First-principles data

Within DFT-PBEsol, monoclinic Pt₂PdRh₃La₃Ca₃ (space group C2, monoclinic) (remark: doubtful: it relaxed to a cell whose proportions differ from the given one's by over 8%) is found to have a DOS within ~0.4 eV of EF of 0.383 states/eV per atom, a highest zone-center phonon frequency of the computed cell of 196.9 cm⁻¹ and an alloy formation enthalpy from the Amm2 parent compounds CaLaRhPt and CaLaRhPd of -1.283 meV/atom. Within r2SCAN+rVV10, monoclinic UY₂Cs₃S₆ (space group C2/m, monoclinic) is found to have an enthalpy of formation of -2.03 eV atom⁻¹. cubic Na₄Al₃Si₃O₁₂BH₄ (space group P4̄3n, cubic) was studied in DFT-r2SCAN, where its distance to the convex hull equals 0.0 meV/atom, its atomization energy per atom equals 5.34 eV atom⁻¹ and its density equals 2.22 g/cm^3. orthorhombic ordered Sr₀.₅Ca₀.₅Mg₂Pt (space group Amm2, orthorhombic) was studied in DFT-r2SCAN, where its C44 equals 28.3 GPa, its C55 equals 21.7 GPa and its C66 equals 28.7 GPa. AuTaS2 (space group P63/mmc) was studied in DFT-r2SCAN (remark: metallic, and in good metals electrons carry most of the heat), where its B/G ratio equals 2.34, its longitudinal acoustic velocity equals 4.41 km/s, its sound velocity vT (shear mode) equals 2.30 km/s, its vm equals 2.57 km/s, its Debye temperature θD equals 289 K and its amorphous limit of the lattice thermal conductivity equals 0.71 W/(m·K). monoclinic C₁₄H₁₁KO₄ (space group C2/c, monoclinic) was studied in r2SCAN+rVV10, where its electron effective mass parallel to the layers equals 3.6 m_e, its density of states effective mass for electrons equals 4.5 m_e, its conduction band effective density of states Nc at room temperature equals 2.4e+20 per cm³, its energy separation to the next conduction band equals 0.00 eV, its hole effective mass equals 2.6 m_e and its in-plane hole mass equals 1.8 m_e. rhombohedral NbTi₃S₆ (space group R3̄, rhombohedral) was studied in DFT-r2SCAN, where its electric field gradient (EFG) Vzz at niobium nuclei equals -6.25 ×10²¹ V/m², its η of the EFG at Nb equals 0.00, its magnitude of the Nb quadrupole coupling constant equals 48.3 MHz, its highest-frequency Nb NQR line equals 8.06 MHz, its electric field gradient (EFG) Vzz at sulfur nuclei equals -1.40 ×10²¹ V/m² and its η of the EFG at S equals 0.79. CrB-type AlHf was studied in DFT-r2SCAN, where its linear strain along a (%) per 1% increase in volume equals 0.37, its axial strain εb (%) at a volume strain of 1% equals 0.33 and its Δc/c (%) per 1% ΔV/V equals 0.30. Within DFT-r2SCAN, a (100)-oriented surface of C15 Fe₂Gd (space group Fd3̄m, cubic) (terminated by half a layer of Gd, with 2 Fe beneath) is found to have a directionally averaged tensile surface stress of 1.0 N/m. Within DFT-HSE06, tetragonal Cu₃Ag₄F₁₀ (space group I4/mmm, tetragonal) is found to have a max. abs. magnetic moment per Cu atom (within atomic spheres) of 0.87 μB. Within r2SCAN+rVV10, a bilayer of AgTe (remark: this method failed a lab check: work of separation) is found to have an ideal work of separation of 0.375 J m-2. monoclinic Al₂Cu₆CoRu₃ (space group Cm, monoclinic) was studied in DFT-HSE06, where its net spin moment equals 0.36 Bohr magnetons per atom. Within r2SCAN+rVV10, orthorhombic UScCsS₅ (space group Cmcm, orthorhombic) is found to have a number of 5p electrons per cesium atom in filled states of 6.0, a Cs 5p-band center vs. VBM (occupied states) of -8.68 eV, a number of 3d electrons per scandium atom in filled states of 1.6, a number of 6d electrons per uranium atom in filled states of 2.4, a number of 5f electrons per uranium atom in filled states of 2.9 and a U 5f-band center vs. VBM (occupied states) of -0.90 eV. Within DFT-r2SCAN, monoclinic ordered IrGe₀.₇₅Si₀.₂₅ (space group Pm, monoclinic) is found to have a calculated energy band gap of 0.00 eV. C11H12CoN2O4 (space group P-1) was studied in r2SCAN+rVV10, where its density of states effective mass for electrons equals 10 m_e, its conduction band effective density of states Nc at room temperature equals 7.9e+20 per cm³, its energy difference from the first conduction band to the next with the same spin equals 0.36 eV, its hole density-of-states effective mass equals 21 m_e, its Nv at room temperature equals 2.3e+21 per cm³ and its energy separation to the next valence band of the same spin equals 0.05 eV. orthorhombic Ru₂CuAg₃ (space group Amm2, orthorhombic) (ε_biax = -0.75% in the (001) plane) was studied in DFT (LDA), where its calculated energy band gap equals 0.00 eV.